| Crystal | Space group | Method | Largest atom-resolved magnetic moment [μB] | Magnetisation μ0M [T] | Unsigned degree of spin polarisation at EF [%] | Energy gain of the FM state over the most stable alternative spin configuration [meV per magnetic atom] |
|---|---|---|---|---|---|---|
| monoclinic V2FeRuAs2 | P2_1/m, no. 11 | r2SCAN | 2.31 | 0.23 | 42 | -73 |